Simulation summary

At the r2SCAN+rVV10 level, C5H8NO8PSr2 (P-1) shows a bulk modulus of 30 GPa.
According to r²SCAN, Ni2MgSc2 (P4/mbm) has a bulk modulus of 90 GPa.